1. cubic K2SiF6 (111)/trigonal La2O2S (0001): r2SCAN+rVV10 ideal work of separation (W_sep) 0.277 J/m², shortest distance across the interface 2.75 Å, dipole-induced potential shift at the interface -0.850 eV